Computed values

C12H8Cl2CoN4S2 (P-1); r2SCAN+rVV10; B/G ratio 2.41; longitudinal sound velocity v_L 3.48 km/s; shear sound velocity 1.80 km/s; Debye velocity 2.02 km/s; characteristic Debye temperature Θ 259 K; minimum lattice thermal conductivity 0.73 W/mK
ZrTaFe2 (Fm-3m); r²SCAN; formation energy from the elements -0.01 eV/atom
HfO2 (P42/nmc), under biaxial strain of -2.4% in the (100) plane; PBEsol (remark: doubtful: two programs disagree under PBEsol); softest optical mode frequency at q = 0 (negative if unstable) 40.03 1/cm
F-43m AlSb(110) on F-43m GaP(110); r2SCAN+rVV10; W_sep 0.89 J/m2; minimum atom–atom distance between film and substrate 2.40 Å; interface dipole Δ -0.13 eV
Pd6GeSi2 (P-62m); r²SCAN; modulus of rigidity 42.3 GPa; E-modulus 118 GPa; Poisson's ratio 0.39; mass per unit volume 9.78 g/cm3; bulk modulus 178 GPa; A_U 2.9
Cu5Zn4Sn (P4/mmm); r²SCAN; formation energy from the elements 0.00 eV/atom
Y2Ni3Al (P63/mmc); r²SCAN; electron occupation of the 4d subshell per yttrium atom 2.3; Y 4d-band center vs. E_F (occupied states) -2.35 eV; electron occupation of the 3d subshell per nickel atom 8.8; Ni 3d-band center vs. E_F (occupied states) -1.97 eV; electron occupation of the 3p subshell per aluminum atom 2.5; Al 3p-band center vs. E_F (occupied states) -2.83 eV
FeSn (C2/m); r²SCAN; bulk modulus K 86 GPa
BaFe3PtSb12 (R-3), temperature: 300, grain: 50, mass of: Ba, mass: 39.0; Boltzmann equation in PET-MAD, on a structure that the potential relaxed and DFT didn't, with Ba's mass set to 39; κ_ph,avg (grain size 50 nm, T = 300 K, MLIP-BTE, mass of one species changed) 2.99 W/mK
Ba4GeN4 (P-1); r²SCAN; elastic stiffness constant C11 79.6 GPa; elastic stiffness constant C12 34.2 GPa; elastic stiffness constant C13 44.4 GPa; elastic stiffness constant C22 93.6 GPa; elastic stiffness constant C23 45.0 GPa; elastic stiffness constant C33 102 GPa
InAlPSb (Pmm2), at 2 GPa; PBEsol; softest optical mode frequency at q = 0 (negative if unstable) 59.01 1/cm; orientation-averaged phonon thermal conductivity at 300 K 16.52 W/mK; mean κ_lat of the monoisotopic crystal at T = 300 K 16.64 W/mK
La2Bi0.467Te0.533O2 (I4/mmm), statistically disordered mixed crystal; r²SCAN; volume 23.3 Å3/atom